* rhombohedral Hf3Nb2N5 (space group R-3m): DFT (PBE) conventional cell volume (hexagonal axes) 339.2 Å³, number of formula units Z 3
* hexagonal Ti5Ta3Al2B4C4 (space group P6_3/mmc): DFT (r2SCAN) conventional cell volume 408.6 Å³, number of formula units Z 2